HSE predicts that a statistically disordered mixed crystal of B0.969Al0.031As [F-43m, cubic] has a X-valley bandgap measured from the VBM of 2.05 eV. HSE06 + spin-orbit coupling predicts that electrons in NaCa4(BO3)3 [Ama2] has a S (300 K, doping 1e+18 cm⁻³) of -418 uV/K, a S (300 K, doping 1e+19 cm⁻³) of -226 uV/K and a S (300 K, doping 1e+20 cm⁻³) of -76 uV/K. WC gives Ni4Au5 [I4/mmm, tetragonal] a computed energy band gap of 0.00 eV. GGA-PBEsol gives hemusite (Cu6SnMoS8) (+1.8% shear strain between [110] and [001]) an electron band mass of 0.15 m0. r²SCAN gives LaY2Pt9 [R-3m, rhombohedral] a ρλ along the worst axis of 22.0 ×10⁻¹⁶ Ω m². r²SCAN gives SrCa2Ge4 [Immm, orthorhombic] a formation energy from the elements of -0.65 eV atom⁻¹. r²SCAN predicts that In2HfZn3 [P4/mmm, tetragonal] has a volume per atom of 19.0 Å³/atom. HISS+SOC predicts that Mg3MoAs4 [Pmn2_1, orthorhombic] has a min. optical phonon freq. at Γ (imag. as negative) of 41.13 cm^-1.